Calculated properties

At the LDA level, Ti4GeC2S [P-6m2] shows a unit cell volume (8 atoms) of 98.66 Å³.
At the r²SCAN level, AgTiPt6 [P4/mmm, no. 123] shows a unit-cell volume (8 atoms) of 122.9 Å³ and a volume per atom of 15.36 Å³.
According to PBE, K2SnP2 [Ibam, no. 72] has a unit cell volume (20 atoms) of 646.4 Å³.
At the optB88-vdW level, CoNi [R-3m, no. 166] shows a cell volume (hexagonal axes) of 64.78 Å³ and a number of formula units Z of 3.
According to SevenNet-0+D3(BJ) (machine-learned potential), Sc2GaAlO6 [R3, no. 146] has a cell volume V (hexagonal axes, 30 atoms) of 313.6 Å³ and a volume per atom of 10.45 Å³.
At the MACE-MPA-0 (machine-learned potential) level, ZrNbAlC [P-3m1] shows a cell volume of 127.4 Å³ and a number of formula units Z of 2.
According to r²SCAN, W25CuSi49 [I4mm] has a volume of the unit cell (150 atoms) of 2013 Å³ and a volume per atom of 13.42 Å³.
According to r²SCAN+rVV10, Ca3Si8P8Cl6 [C2, no. 5] has a volume of the unit cell (50 atoms) of 1214 Å³ and a volume per atom of 24.27 Å³.